Calculated properties

[r²SCAN] Ca4Al6O12(SO4) in No. 82 (remark: signs depend on the cell's orientation): piezoelectric stress coefficient e14 = 0.31 C m⁻², piezoelectric stress coefficient e15 = -0.01 C m⁻², piezoelectric stress coefficient e31 = -0.06 C m⁻², piezoelectric stress coefficient e36 = 0.38 C m⁻²
[r2SCAN+rVV10 and r2SCAN] Mg4Te3S in No. 31 (remark: signs depend on the cell's orientation): piezoelectric stress coefficient e15 = 0.13 C m⁻², piezoelectric stress coefficient e24 = 0.13 C m⁻², piezoelectric stress coefficient e31 = 0.16 C m⁻², piezoelectric stress coefficient e32 = 0.16 C m⁻², piezoelectric stress coefficient e33 = -0.36 C m⁻²
[r2SCAN+rVV10 and PBEsol+U] AgFe2GaTe4 in No. 121 (remark: signs depend on the cell's orientation): piezoelectric stress coefficient e14 = 0.10 C m⁻², piezoelectric stress coefficient e36 = 0.18 C m⁻²
[r2SCAN+rVV10 and r2SCAN] ZnIn2Te2S2 in No. 1 (remark: signs depend on the cell's orientation): piezoelectric stress coefficient e11 = 0.06 C m⁻², piezoelectric stress coefficient e12 = 0.06 C m⁻², piezoelectric stress coefficient e13 = 0.06 C m⁻², piezoelectric stress coefficient e14 = 0.14 C m⁻², piezoelectric stress coefficient e15 = -0.06 C m⁻², piezoelectric stress coefficient e16 = -0.01 C m⁻²
[r²SCAN] SrAl4O7 in No. 31 (remark: signs depend on the cell's orientation): piezoelectric stress coefficient e15 = 0.24 C m⁻², piezoelectric stress coefficient e24 = 0.72 C m⁻², piezoelectric stress coefficient e31 = 0.04 C m⁻², piezoelectric stress coefficient e32 = -0.04 C m⁻², piezoelectric stress coefficient e33 = 1.83 C m⁻²
[r²SCAN] CuAlTeS in No. 9 (remark: signs depend on the cell's orientation): piezoelectric stress coefficient e31 = -0.01 C m⁻², piezoelectric stress coefficient e32 = 0.02 C m⁻², piezoelectric stress coefficient e33 = 0.01 C m⁻², piezoelectric stress coefficient e35 = 0.00 C m⁻²
[r2SCAN+U and HSE06] CaMn4O6 in No. 4 (remark: signs depend on the cell's orientation): piezoelectric stress coefficient e34 = -0.11 C m⁻², piezoelectric stress coefficient e36 = -0.13 C m⁻²
[r²SCAN] Sr4Sn4O11 in No. 1 (remark: signs depend on the cell's orientation): piezoelectric stress coefficient e21 = 1.73 C m⁻², piezoelectric stress coefficient e22 = 0.75 C m⁻², piezoelectric stress coefficient e23 = 1.01 C m⁻², piezoelectric stress coefficient e24 = 0.14 C m⁻², piezoelectric stress coefficient e25 = -0.33 C m⁻², piezoelectric stress coefficient e26 = -0.98 C m⁻²
[r2SCAN+U and HSE06] MgFeCrO4 in No. 91 (remark: signs depend on the cell's orientation): piezoelectric stress coefficient e14 = -0.03 C m⁻²
[r2SCAN+rVV10 and r2SCAN] SnGe3S4 in No. 6 (remark: signs depend on the cell's orientation): piezoelectric stress coefficient e11 = 0.32 C m⁻², piezoelectric stress coefficient e12 = 0.18 C m⁻², piezoelectric stress coefficient e13 = -0.01 C m⁻², piezoelectric stress coefficient e15 = 0.07 C m⁻², piezoelectric stress coefficient e24 = 0.05 C m⁻², piezoelectric stress coefficient e26 = 0.28 C m⁻²
[r²SCAN] CuAl3Se5 in P1 (remark: signs depend on the cell's orientation): piezoelectric stress coefficient e21 = 0.04 C m⁻², piezoelectric stress coefficient e22 = 0.00 C m⁻², piezoelectric stress coefficient e23 = 0.04 C m⁻², piezoelectric stress coefficient e24 = -0.03 C m⁻², piezoelectric stress coefficient e25 = -0.08 C m⁻², piezoelectric stress coefficient e26 = 0.02 C m⁻²
[r²SCAN] Hg3BeS4 in I-42m (remark: signs depend on the cell's orientation): piezoelectric stress coefficient e14 = -0.71 C m⁻², piezoelectric stress coefficient e36 = -0.24 C m⁻²
[r²SCAN] monoclinic Bi4Ti3O12 (remark: signs depend on the cell's orientation): piezoelectric stress coefficient e31 = -2.38 C m⁻², piezoelectric stress coefficient e32 = -3.71 C m⁻², piezoelectric stress coefficient e33 = -5.17 C m⁻², piezoelectric stress coefficient e35 = 0.14 C m⁻²
[r2SCAN+rVV10 and r2SCAN] In2SbP in No. 122 (remark: signs depend on the cell's orientation): piezoelectric stress coefficient e14 = 0.07 C m⁻², piezoelectric stress coefficient e36 = 0.09 C m⁻²
[r2SCAN+rVV10 and r2SCAN] defect chalcopyrite ZnGa2Te4 in I-4 (remark: signs depend on the cell's orientation): piezoelectric stress coefficient e14 = 0.04 C m⁻², piezoelectric stress coefficient e15 = 0.04 C m⁻², piezoelectric stress coefficient e31 = 0.03 C m⁻², piezoelectric stress coefficient e36 = 0.06 C m⁻²
[r²SCAN] AgInGeS4 in No. 82 (remark: signs depend on the cell's orientation): piezoelectric stress coefficient e14 = 0.24 C m⁻², piezoelectric stress coefficient e15 = -0.04 C m⁻², piezoelectric stress coefficient e31 = -0.07 C m⁻², piezoelectric stress coefficient e36 = 0.17 C m⁻²
[r2SCAN+rVV10 and r2SCAN] HgZnTe2 in No. 26 (remark: signs depend on the cell's orientation): piezoelectric stress coefficient e15 = -0.07 C m⁻², piezoelectric stress coefficient e24 = -0.05 C m⁻², piezoelectric stress coefficient e31 = -0.13 C m⁻², piezoelectric stress coefficient e32 = -0.09 C m⁻², piezoelectric stress coefficient e33 = 0.04 C m⁻²
[r²SCAN] rhombohedral Ca3SiO5 in R3m (remark: signs depend on the cell's orientation): piezoelectric stress coefficient e15 = 0.17 C m⁻², piezoelectric stress coefficient e22 = 0.14 C m⁻², piezoelectric stress coefficient e31 = 0.31 C m⁻², piezoelectric stress coefficient e33 = -0.70 C m⁻²
[r²SCAN] wurtzite GeSi (remark: signs depend on the cell's orientation): piezoelectric stress coefficient e15 = -0.01 C m⁻², piezoelectric stress coefficient e31 = -0.02 C m⁻², piezoelectric stress coefficient e33 = 0.02 C m⁻²
[r²SCAN] niocalite (Ca7NbSi4O17F) (remark: signs depend on the cell's orientation): piezoelectric stress coefficient e31 = 0.11 C m⁻², piezoelectric stress coefficient e32 = -0.08 C m⁻², piezoelectric stress coefficient e33 = 0.29 C m⁻², piezoelectric stress coefficient e35 = 0.00 C m⁻²
[r²SCAN] 18H-SiC in No. 156 (remark: signs depend on the cell's orientation): piezoelectric stress coefficient e15 = 0.02 C m⁻², piezoelectric stress coefficient e22 = 0.00 C m⁻², piezoelectric stress coefficient e31 = -0.03 C m⁻², piezoelectric stress coefficient e33 = 0.09 C m⁻²
[r²SCAN] Sr3C3Te in No. 187 (remark: signs depend on the cell's orientation): piezoelectric stress coefficient e22 = -0.82 C m⁻²
[r2SCAN+rVV10 and r2SCAN] BaGa2GeSe6 in P1 (remark: signs depend on the cell's orientation): piezoelectric stress coefficient e11 = -0.09 C m⁻², piezoelectric stress coefficient e12 = -0.02 C m⁻², piezoelectric stress coefficient e13 = 0.01 C m⁻², piezoelectric stress coefficient e14 = -0.17 C m⁻², piezoelectric stress coefficient e15 = -0.29 C m⁻², piezoelectric stress coefficient e16 = -0.04 C m⁻²
[r²SCAN] HfZrRh2Sb2 in R3m (remark: signs depend on the cell's orientation): piezoelectric stress coefficient e15 = 0.16 C m⁻², piezoelectric stress coefficient e22 = 0.22 C m⁻², piezoelectric stress coefficient e31 = 0.16 C m⁻², piezoelectric stress coefficient e33 = -0.31 C m⁻²
[r2SCAN+rVV10 and r2SCAN] As2O3 in No. 4 (remark: signs depend on the cell's orientation): piezoelectric stress coefficient e14 = -0.03 C m⁻², piezoelectric stress coefficient e16 = -0.02 C m⁻², piezoelectric stress coefficient e21 = 0.01 C m⁻², piezoelectric stress coefficient e22 = 0.43 C m⁻², piezoelectric stress coefficient e23 = -0.03 C m⁻², piezoelectric stress coefficient e25 = -0.02 C m⁻²
[r2SCAN+rVV10 and r2SCAN] Tl3Cu3Ta2S8 in No. 5 (remark: signs depend on the cell's orientation): piezoelectric stress coefficient e34 = -0.06 C m⁻², piezoelectric stress coefficient e36 = 0.05 C m⁻²
[r²SCAN] CaP in No. 187 (remark: signs depend on the cell's orientation): piezoelectric stress coefficient e22 = -0.27 C m⁻²
[r2SCAN+rVV10 and r2SCAN] PbSnTe2 in R3m (remark: signs depend on the cell's orientation): piezoelectric stress coefficient e15 = -0.68 C m⁻², piezoelectric stress coefficient e22 = 0.50 C m⁻², piezoelectric stress coefficient e31 = -0.65 C m⁻², piezoelectric stress coefficient e33 = -2.77 C m⁻²
[r2SCAN+U and HSE06] CaMn(SeO4)2 in No. 119 (remark: signs depend on the cell's orientation): piezoelectric stress coefficient e15 = 0.41 C m⁻², piezoelectric stress coefficient e31 = 0.05 C m⁻²
[r2SCAN+rVV10 and r2SCAN] Bi(HSeO3)(SeO3) in No. 36 (remark: signs depend on the cell's orientation): piezoelectric stress coefficient e15 = -0.02 C m⁻², piezoelectric stress coefficient e24 = -0.05 C m⁻², piezoelectric stress coefficient e31 = -0.03 C m⁻², piezoelectric stress coefficient e32 = -0.10 C m⁻², piezoelectric stress coefficient e33 = -0.32 C m⁻²
[r2SCAN and HSE06] V4O5(AsO4)2 in No. 1 (remark: signs depend on the cell's orientation): piezoelectric stress coefficient e21 = 0.18 C m⁻², piezoelectric stress coefficient e22 = -0.15 C m⁻², piezoelectric stress coefficient e23 = -0.15 C m⁻², piezoelectric stress coefficient e24 = 0.12 C m⁻², piezoelectric stress coefficient e25 = -0.20 C m⁻², piezoelectric stress coefficient e26 = -0.03 C m⁻²
[r²SCAN] MgZn2S3 in No. 36 (remark: signs depend on the cell's orientation): piezoelectric stress coefficient e15 = 0.15 C m⁻², piezoelectric stress coefficient e24 = 0.14 C m⁻², piezoelectric stress coefficient e31 = 0.19 C m⁻², piezoelectric stress coefficient e32 = 0.20 C m⁻², piezoelectric stress coefficient e33 = -0.35 C m⁻²